[r²SCAN+SOC] Mg2TaIn in P4/mmm: conventional cell volume = 77.75 Å³, number of atoms in the cell = 4
[PBE] In₃GaP₃As in Amm2: conventional cell volume = 415.8 Å³, number of formula units Z = 2, volume per atom = 25.99 Å³
[r²SCAN+rVV10] IrWO₅ in P1̄: conventional cell volume (Z = 10) = 790.3 Å³, volume per atom = 11.29 Å³
[PET-OMat-S+D3(BJ) (machine-learned potential)] Bi₂SbAsSe₃Te₃ in Pm: conventional cell volume = 577.4 Å³, number of atoms in the cell = 20
[LDA] In₄Al₂P₃Sb₃ in Cm: conventional cell volume (24 atoms) = 659.1 Å³
[HSEsol] YAuGe in P6₃mc: conventional cell volume = 121.3 Å³, number of atoms in the cell = 6
[r²SCAN+rVV10] C in R-3m: conventional cell volume (hexagonal axes, 12 atoms) = 107.0 Å³, volume per atom = 8.919 Å³
[PBE] TaReGe in Pnma: conventional cell volume = 195.4 Å³, number of atoms in the cell = 12
[PBE] K2Au2SnS4 in P-1: conventional cell volume = 531.7 Å³, number of atoms in the cell = 18
[r²SCAN+rVV10] GaAs5 in Pna21: conventional cell volume = 1126 Å³, number of formula units Z = 8
[PBEsol] Ag2ZnSiSe4 in I-4: conventional cell volume (16 atoms) = 375.5 Å³
[r2SCAN] Ca₄Au₅Ge₂ in P2/m: conventional cell volume (11 atoms) = 248.2 Å³, volume per atom = 22.56 Å³
[r²SCAN+rVV10] La₂AcWO₆Cl₃ in P2₁/m: conventional cell volume (Z = 2) = 426.1 Å³
[r2SCAN] α-sodium metaaluminate: conventional cell volume (hexagonal axes) = 112.2 Å³, number of formula units Z = 3
[GFN1-xTB (tight binding)] Co₃NiSi₈ in Pmmm: conventional cell volume (Z = 1) = 166.7 Å³
[MACE-MPA-0 (machine-learned potential)] Cd₂ZnTe₃ in P3m1: conventional cell volume (6 atoms) = 206.4 Å³